- Ba2MnScSe5 (Cmc21): r2SCAN+rVV10 elastic constant (C11) 83.0 GPa, elastic constant (C12) 28.7 GPa, elastic constant (C13) 35.2 GPa, elastic constant (C22) 51.7 GPa, elastic constant (C23) 32.4 GPa, elastic constant (C33) 60.7 GPa